First-principles data

Calculations on amorphous Zr62Si26Ti12 with DFT-r2SCAN (remark: a learned potential made the glass) yield a vibrational entropy at 300 K of 3.86 k_B per atom and a zero-point energy of 34.4 meV/atom. With r2SCAN+rVV10, we obtain for amorphous aluminum silicon zirconium oxide (Al₀.₅Si₀.₃₈Zr₀.₁₂O₁.₇₅) (remark: a learned potential made the glass) a vibrational entropy at 300 K of 1.70 k_B per atom and a zero-point energy of 93.8 meV/atom. Calculations on amorphous silicon aluminum titanium phosphorus oxide (Si₀.₃₆Al₀.₃₂Ti₀.₂₅P₀.₀₇O₁.₈₇₅) with r2SCAN+rVV10 (remark: a learned potential made the glass) yield a vibrational entropy at 300 K of 1.79 k_B per atom and a zero-point energy of 93.8 meV/atom. Calculations on amorphous hafnium tantalum zirconium lead oxide (Hf₀.₆₁Ta₀.₁₇Zr₀.₁₇Pb₀.₀₅O₂.₀₃₅) with r2SCAN+rVV10 (remark: a learned potential made the glass) yield a vibrational entropy at 300 K of 2.48 k_B per atom and a zero-point energy of 67.5 meV/atom. Calculations on amorphous Sn52Ga29Mg19 oxide with r2SCAN+rVV10 (remark: a learned potential made the glass) yield a vibrational entropy at 300 K of 2.27 k_B per atom and a zero-point energy of 69.9 meV/atom. Calculations on amorphous Fe-Co-B (15 at.% Co and 12 at.% B, balance Fe) with DFT-r2SCAN (remark: a learned potential made the glass; some cells are partly ordered) yield a vibrational entropy at 300 K of 3.14 k_B per atom and a zero-point energy of 45.0 meV/atom. Calculations on amorphous C-B-N (20 at.% B and 17 at.% N, balance C, mass density 2.877 g cm⁻³) with r2SCAN+rVV10 (remark: a learned potential made the glass) yield a vibrational entropy at 300 K of 0.619 k_B per atom and a zero-point energy of 158 meV/atom. Calculations on amorphous Se-As-Sb (17 at.% As and 13 at.% Sb, balance Se) with r2SCAN+rVV10 (remark: a learned potential made the glass) yield a vibrational entropy at 300 K of 5.23 k_B per atom and a zero-point energy of 24.1 meV/atom. Calculations on amorphous Se-Te-P (39 at.% Te and 14 at.% P, balance Se) with r2SCAN+rVV10 (remark: a learned potential made the glass) yield a vibrational entropy at 300 K of 5.38 k_B per atom and a zero-point energy of 24.8 meV/atom. With r2SCAN+rVV10, we obtain for amorphous Si₃₃.₅Zr₄.₆O₃₃.₄N₂₈.₅ (remark: a learned potential made the glass) a vibrational entropy at 300 K of 1.49 k_B per atom and a zero-point energy of 104 meV/atom. With r2SCAN+rVV10, we obtain for amorphous aluminum silicon oxide (Al₀.₆₄Si₀.₃₆O₁.₆₈) (remark: a learned potential made the glass) a vibrational entropy at 300 K of 1.62 k_B per atom and a zero-point energy of 96.5 meV/atom. Calculations on amorphous Si-N-O (38 at.% N and 10 at.% O, balance Si, mass density 2.454 g cm⁻³) with r2SCAN+rVV10 (remark: a learned potential made the glass) yield a vibrational entropy at 300 K of 1.55 k_B per atom and a zero-point energy of 96.5 meV/atom. Calculations on amorphous indium zinc gallium tin oxide (In₀.₄Zn₀.₄Ga₀.₁Sn₀.₁O₁.₃₅) with r2SCAN+rVV10 (remark: a learned potential made the glass) yield a vibrational entropy at 300 K of 2.68 k_B per atom and a zero-point energy of 60.9 meV/atom. With r2SCAN+rVV10, we obtain for amorphous Sb29Ge10Se61 (remark: a learned potential made the glass) a vibrational entropy at 300 K of 5.23 k_B per atom and a zero-point energy of 23.8 meV/atom. With r2SCAN+rVV10, we obtain for amorphous zirconium tantalum silicon yttrium oxide (Zr₀.₄₈Ta₀.₂₅Si₀.₁₆Y₀.₁₁O₂.₀₇) (remark: a learned potential made the glass) a vibrational entropy at 300 K of 2.25 k_B per atom and a zero-point energy of 74.1 meV/atom. With r2SCAN+rVV10, we obtain for amorphous Se-Si (46 at.% Si, balance Se) (remark: a learned potential made the glass) a vibrational entropy at 300 K of 3.78 k_B per atom and a zero-point energy of 43.2 meV/atom. With r2SCAN+rVV10, we obtain for amorphous Si70Al30 oxynitride with 32% N (remark: a learned potential made the glass) a vibrational entropy at 300 K of 1.48 k_B per atom and a zero-point energy of 103 meV/atom. Calculations on amorphous silicon aluminum zirconium oxide (Si₀.₄₅Al₀.₄₁Zr₀.₁₄O₁.₇₉₅) with r2SCAN+rVV10 (remark: a learned potential made the glass) yield a vibrational entropy at 300 K of 1.76 k_B per atom and a zero-point energy of 94.1 meV/atom. With r2SCAN+rVV10, we obtain for amorphous Hf₂₅.₈Al₇.₉Si₆O₃₀.₂N₃₀.₂ (remark: a learned potential made the glass) a vibrational entropy at 300 K of 2.18 k_B per atom and a zero-point energy of 78.0 meV/atom. Calculations on amorphous Co-B-Mo (21 at.% B and 6 at.% Mo, balance Co) with DFT-r2SCAN (remark: a learned potential made the glass) yield a vibrational entropy at 300 K of 3.08 k_B per atom and a zero-point energy of 48.3 meV/atom. Calculations on amorphous silicon boron oxide (Si₀.₇₁B₀.₂₉O₁.₈₅₅) with r2SCAN+rVV10 (remark: a learned potential made the glass; the cells have voids) yield a vibrational entropy at 300 K of 1.66 k_B per atom and a zero-point energy of 112 meV/atom. With r2SCAN+rVV10, we obtain for amorphous (Al₀.₆₇La₀.₃₃)₂O₃ (remark: a learned potential made the glass) a vibrational entropy at 300 K of 2.16 k_B per atom and a zero-point energy of 77.5 meV/atom. Calculations on amorphous silicon barium germanium oxide (Si₀.₇₃Ba₀.₁₇Ge₀.₁O₁.₈₃) with r2SCAN+rVV10 (remark: a learned potential made the glass) yield a vibrational entropy at 300 K of 2.06 k_B per atom and a zero-point energy of 94.1 meV/atom. With r2SCAN+rVV10, we obtain for amorphous Al₂₀.₈Si₂₀.₈O₂₉.₂N₂₉.₂ (remark: a learned potential made the glass) a vibrational entropy at 300 K of 1.43 k_B per atom and a zero-point energy of 101 meV/atom.